DFT results

| formula | symmetry | system | theory | remark | result |
|---|---|---|---|---|---|
| Zr2IrGa8 | P4/mmm | - | DFT (r2SCAN) | - | states at the Fermi level per eV per atom of its element (Zr 4d) 0.55; states at the Fermi level per eV per atom of its element (Ir 5d) 0.29; states at the Fermi level per eV per atom of its element (Ga 4s) 0.074; states at the Fermi level per eV per atom of its element (Ga 4p) 0.21 |
| CrPt6Ti | P4/mmm | - | DFT (r2SCAN) | - | interband ε2 (3 eV) 24; interband ε2 (5 eV) 6.1 |
| Al9LaMg2 | R-3m | - | DFT (r2SCAN) | - | colour CIELAB (L*) 90; colour CIELAB (a*) 0.00; colour CIELAB (b*) 0.00; colour CIELAB (C*) 0.00 |
| Re13Fe3 | Amm2 | - | vdW-DF2 | - | magnetic moment 0.13 μB/atom |
| C4H11ClSi | Pna21 | - | r2SCAN+rVV10 | - | mean Bader charge (Si) 2.93 e; mean Bader charge (C) -0.75 e; mean Bader charge (H) 0.03 e; mean Bader charge (Cl) -0.33 e |
| BiCuOSe | P4/nmm | holes | HSE06 + SOC | - | highest power factor over relaxation time (300 K) 35 ×10¹⁰ W/(m K² s); highest power factor over relaxation time (600 K) 56 ×10¹⁰ W/(m K² s); highest power factor over relaxation time (900 K) 70 ×10¹⁰ W/(m K² s) |
| C8H12N2O3 | P21 | - | r2SCAN + SOC | - | valence spin splitting 0.00 meV; conduction spin splitting 0.00 meV |
| AgCo2Ni3 | P4/mmm | -0.75% biaxial strain in the (001) plane | EAM (force field) | - | lowest optical phonon at the zone centre (negative if imaginary) 71.49 cm⁻¹ |
| Cs3FH2 | Immm | +1.5% biaxial strain in the (001) plane | DFT (r2SCAN) | - | energy relative to the unstrained cell 1.082 meV/atom; mean in-plane stress, positive in tension 0.374 GPa |
| CuSn2Zr6 | P-62m | - | r2SCAN+rVV10 | - | bulk modulus 116 GPa |
| CsRbSn2O3 | R-3m | -2.4% biaxial strain in the (10-10) plane | PET-OMAD-S (machine-learned potential) | - | energy relative to the unstrained cell 5.216 meV/atom; mean in-plane stress, positive in tension -1.474 GPa |
| Co2Pt5Zr | I4/mmm | - | DFT-PBEsol | without LO-TO splitting | highest zone-center phonon 241 cm-1 |
| C5H4N2O5Pb | P21/c | - | r2SCAN+rVV10 | - | field gradient Vzz (Pb) 6.02 ×10²¹ V/m²; field gradient's asymmetry (Pb) 0.63 |
| BaLa2O6Ti | C2/m | - | DFT-PBEsol | - | calculated band gap 2.83 eV |
| AsFe5Te3 | P4mm | - | DFT (r2SCAN) | - | calculated band gap 0.00 eV |
| CoMn2Zn(110) | F-43m | 6.0 Å film | AM05 | doubtful | density of states within about 0.2 eV of the Fermi level 1.313 states/eV per atom; spin polarisation near the Fermi level 0.37 %; largest spin moment on one atom 3.472 μB |